Rb2TeBr4I2 in I4/m by hybrid DFT (HSE06) -> lowest Γ-point phonon frequency excluding acoustic modes (imaginary reported as negative) 20.90 1/cm
Co2NiGe2 in Pmma, orthorhombic by DFT (r2SCAN) -> saturation magnetic polarisation Js 0.14 T, electron spin polarisation at εF 6 %
Ni3Cu2Zn4 in C2/m by DFT (r2SCAN) -> ε2^inter(0.5 eV) 63, ε2^inter(0.75 eV) 51, ε2^inter(1 eV) 28, ε2^inter(1.25 eV) 19, ε2^inter(1.5 eV) 16, ε2^inter(2 eV) 12
TiNi9Sn2 in P4/mmm, tetragonal by DFT (r2SCAN) -> ρλ product along the least favorable axis 32.4 ×10⁻¹⁶ Ω m²
ScHfCoRu in F-43m, cubic by DFT (r2SCAN) -> λ at the reflectance dip 430 nm, reflectance at the local minimum of the reflection spectrum 46 %
C16H16FNO3 in P21, monoclinic by r2SCAN+rVV10 -> mean Bader effective charge QB of C 0.28 e, mean Bader effective charge QB of H 0.06 e, mean Bader effective charge QB of O -1.15 e, mean Bader effective charge QB of N -1.30 e, mean Bader effective charge QB of F -0.70 e
Ta6NbW5 in Immm by DFT (r2SCAN) -> unscreened Drude plasma energy 7.11 eV, minimum unscreened ħω_p over polarizations 6.78 eV, lowest-energy plasmon 23.77 eV, localized surface plasmon resonance quality factor −ε1/ε2 at 633 nm 0.19, absorptance averaged over the solar spectrum in the opaque limit 35 %, fraction of daylight transmitted by a 10-nm-thick film 28 %
Ca2FeN2 in Pnma by DFT (r2SCAN) -> conduction-band density-of-states effective mass 4.2 mₑ, conduction-band effective DOS at 300 K 2.1e+20 cm⁻³, ΔE to next CB (same spin) 0.00 eV, mh* 1.5 mₑ, density of states effective mass of holes 5.0 mₑ, effective density of states in the valence band at 300 K 2.8e+20 cm⁻³
CsRbLi4Sb2 in Pmm2, orthorhombic by r2SCAN+rVV10 -> hole eff. mass (a direction) 0.21 mₑ, hole effective mass along the b axis 0.72 mₑ, effective mass of holes in the c direction 19 mₑ
Ca3LaMn4O12 in Pm, monoclinic by r2SCAN+U -> density of states at the Fermi level 0.11 per eV per atom
hafnium ditelluride in P63mc, hexagonal, +2% biaxial strain parallel to (0001) by rVV10 -> lowest Γ-point phonon frequency excluding acoustic modes (imaginary reported as negative) 16.64 1/cm
Ti5Sb3 in P63/mcm, hexagonal, 121Sb Mössbauer parameters by DFT (r2SCAN) -> Sb IS vs. InSb 2.15 mm/s, antimony nuclear quadrupole coupling e²Qq -3.75 mm/s, antimony electric field gradient (Vzz) 8.56 ×10²¹ V/m², electric field gradient asymmetry η at the antimony nucleus 0.68
Y5Co2Au in I4/mcm, tetragonal by DFT (r2SCAN) -> average volume of yttrium atoms by Bader partitioning 18.9 Å^3, average volume of cobalt atoms by Bader partitioning 26.9 Å^3, average volume of gold atoms by Bader partitioning 42.3 Å^3
GaIn2AlN4 in Cmmm by SevenNet-0 (machine-learned potential) -> lowest Γ-point phonon frequency excluding acoustic modes (imaginary reported as negative) -213.2 1/cm
CaLaY2 in R-3m by DFT (r2SCAN) -> mean Bader effective charge QB of Ca 0.99 e, mean Bader effective charge QB of La -0.26 e, mean Bader effective charge QB of Y -0.35 e
Er3Pt2Ga9 in Immm, orthorhombic by DFT (r2SCAN) -> n(Er 5d) per atom summed over filled states 2.2, band center ε_5d − EF of occupied Er states -2.78 eV, n(Pt 5d) per atom summed over filled states 8.9, band center ε_5d − EF of occupied Pt states -4.01 eV, n(Ga 4s) per atom summed over filled states 1.0, band center ε_4s − EF of occupied Ga states -7.16 eV